[PBEsol+DMFT] TiPdZnAl [F-43m]: Sommerfeld coefficient γ = 5.020 mJ/(mol K²)
[PBEsol+DMFT] TiWZn4 [P4/mmm]: Sommerfeld coefficient γ = 8.694 mJ/(mol K²)